Simulation summary

spinel nickel orthogermanate, iron-on-germanium substitution (Fe_Ge), 1/4 substitution by GGA-PBEsol → net spin moment of the cell 20 μB, largest spin moment on one atom 3.477 μB
trigermanium tetranitride (P31c, trigonal), vanadium-on-germanium substitution (site 2 of 2), 1/12 substitution by GGA-PBEsol → net spin moment of the cell 1 μB, largest spin moment on one atom 0.735 μB
monazite-type anhydrous calcium sulfate, vanadium-on-sulfur substitution, 1/4 substitution by GGA-PBEsol → net spin moment of the cell 1 μB, largest spin moment on one atom 0.279 μB
Y3ScO6 (R-3), Zn substituting for Sc (site 1 of 2), 1 in 4 by r²SCAN → net spin moment of the cell 1 μB, largest spin moment on one atom 0.132 μB
gahnite (zinc aluminate), rhodium-on-zinc substitution (Rh_Zn), 1/8 substitution by GGA-PBEsol → net spin moment of the cell 3 μB, largest spin moment on one atom 2.100 μB
Ga3BP4 (Amm2, orthorhombic), neutral interstitial phosphorus (P_i), 32-atom simulation cell by PBEsol+D3 (remark: doubtful: the moment doesn't fit the electron count, so bands are partly filled on this k-mesh) → net spin moment of the cell 0.550 μB, largest spin moment on one atom 0.070 μB
KCr5Se8 (C2/m, monoclinic), neutral vacancy on the chromium sublattice (V_Cr) (site 3 of 3), 28-atom simulation cell by r²SCAN → net spin moment of the cell 24 μB, largest spin moment on one atom 3.037 μB
calcium monophosphide (P-62m, hexagonal), lead-on-phosphorus substitution (Pb_P) (site 1 of 2), 1/18 substitution by r²SCAN (remark: doubtful) → net spin moment of the cell 0.500 μB, largest spin moment on one atom 0.073 μB